* HfNbP in Pnma: DFT (r2SCAN) magnetic moment per formula unit 0.00 μB